DFT results

- strontium copper chromium sulfide SrCuCrS3 in Cmcm, orthorhombic: HSE computed E_gap 0.88 eV
- scandium rhodium silicide Sc3Rh4Si4 in Immm, orthorhombic: r²SCAN ρλ along the worst axis 28.6 ×10⁻¹⁶ Ω m²